First-principles data

Ag2GeHgS3Te (#8) / r2SCAN+rVV10 / lowest frequency by r2SCAN with dispersion forces among the optical phonons at the zone's centre and the waves that double the cell: 15 cm⁻¹